{"compound": "NiPd", "space_group": "Pm-3m", "method": "r²SCAN", "unit-cell volume (Z = 1) [Å³]": 25.88}
{"compound": "Hf3Co2Si4", "space_group": "C2/m", "method": "GGA-PBEsol", "unit cell volume [Å³]": 263.7, "number of formula units Z": 2, "volume per atom [Å³]": 14.65}